DFT results

We ran r²SCAN on Ti2Se [Pnnm] and found that its ρλ along the worst axis is 51.5 ×10⁻¹⁶ Ω m².